According to r²SCAN, Co4Ca3Ge4 (110) (No. 217) has a surface formation energy of 1.31 J m-2. At the r²SCAN level, SnCu4BaP2 (No. 123) shows an E_form of -0.38 eV/atom. According to r2SCAN+rVV10, a film of niobium arsenide (101) [I41md] on 4H silicon carbide (10-10) (remark: this method failed a lab check: work of separation) has a work of separation W_sep of 2.74 J m-2. At the r2SCAN shifted to the HSE06 gap level, Au2AgTlF8 (No. 82) shows a n(0) of 1.94, a high-frequency relative permittivity of 3.75, a refractive index at 589 nm of 2.07, a long-wavelength refractive-index anisotropy of 0.392, a birefringence at 589 nm of 0.534 and an Abbe number of 6.6. At the r2SCAN+rVV10 level, GaInZn2Cl6 (No. 15) shows a 3d-projected electron count per Zn site in the occupied bands of 10, a mean energy of the filled zinc 3d states measured from the valence band edge of -5.77 eV, a 5s-projected electron count per In site in the occupied bands of 1.9, a mean energy of the filled indium 5s states measured from the valence band edge of -1.57 eV, a 5p-projected electron count per In site in the occupied bands of 0.7 and a 4s-projected electron count per Ga site in the occupied bands of 1.9. According to r²SCAN, NbIr3Ba4O12 (No. 166) has an rms displacement of O along c at 298 K of 0.084 Å and an rms vibrational amplitude of oxygen in a direction perpendicular to c at 298 K of 0.085 Å. At the r²SCAN level, Pa2PbO6 (No. 164) (temp. 300 K) shows a lattice thermal conductivity along the a axis of 3.3 W/m·K, a κ_lat (b axis) of 3.3 W/m·K and a κL,c of 2.3 W/m·K. According to r2SCAN+U, inverse spinel Fe2CuO4 (No. 74) has an average on-site harmonic force constant for copper of 206 N/m, an average on-site harmonic force constant for iron of 262 N/m and an average on-site harmonic force constant for oxygen of 196 N/m. At the r²SCAN level, Co4Cu3O7 (No. 160) shows an atomic volume of 10.0 Å^3/atom. At the HSE level, Al4GeO8 (20-1) (No. 12) (top layer O, then Al, from the bulk band edges) shows a VBM depth below vacuum of 10.25 eV. At the r2SCAN + SOC level, electrons in PbSO4 (Pnma) shows a Seebeck coefficient α for a doping density of 1e+18/cm³ at 900 K of -798 μV K⁻¹, a Seebeck coefficient α for a doping density of 1e+19/cm³ at 900 K of -599 μV K⁻¹, a Seebeck coefficient α for a doping density of 1e+20/cm³ at 900 K of -401 μV K⁻¹ and a Seebeck coefficient α for a doping density of 1e+21/cm³ at 900 K of -204 μV K⁻¹. At the r2SCAN+rVV10 level, the (10-1) surface of NbSe3 (P21/m) (ending in Se over 2 Se) shows an energy per unit area to cleave the crystal of 24.9 meV Å⁻² and an isotropic surface stress f (tensile positive) of 0.1 N/m. At the r²SCAN level, AgPd6As (No. 12) shows an unscreened plasma energy of the conduction electrons of 4.57 eV, a minimum unscreened plasma energy over polarizations of 4.43 eV, a plasmonic quality factor −ε1/ε2 at 633 nm of 0.47, a solar absorptivity of the opaque material of 35 %, a light transmittance τv of a 10 nm layer of 28 % and an energy width ΔE of the hyperbolic window of 0.00 eV. According to r²SCAN, Al2ZnPd8 (No. 12) has a mean imaginary part of the interband dielectric function from 800 to 2500 nm of 32. According to r2SCAN+rVV10, the (001) surface of Ba5P5I3 (C2/m) (ending in I over Ba, P and P) has a perpendicular relaxation of the outermost iodine atoms away from the slab's central plane of 0.14 Å. At the r²SCAN level, a neutral V_Co center (site 1 of 2) in Al4CuCo2Ru (No. 123) (32 atoms per supercell) shows an average outward displacement of the defect's nearest neighbors of 0.000 Å and a displacement d_max of the most displaced host atom of 0.061 Å.